DFT results

CaFe2O4-type O4SrY2, at 300 K
functional: r²SCAN
Λ_median of heat-carrying phonons: 19 nm
thermal-conductivity-weighted median phonon group velocity: 3.1 km/s
median heat-carrier lifetime: 5.8 ps

Ti2Nb3Ru5 (C2/m), (100) surface, 19.4 Å film
functional: HSEsol
DOS near E_F (about ±0.2 eV): 0.479 states/eV per atom

mercury zinc sulfide Hg3ZnS4 (P-43m), neutral point defect S_i, 32-atom cell, from the pure elements
functional: PBEsol+D3
remark: doubtful: it includes the strain energy of another functional's geometry
formation energy: 0.9 eV

LuAsSe (Pnma)
functional: r²SCAN
G: 54.9 GPa
Young's modulus: 135 GPa
Poisson's ratio (μ): 0.23
D_calc: 8.58 g/cm³
K: 83.0 GPa
universal elastic anisotropy index: 0.42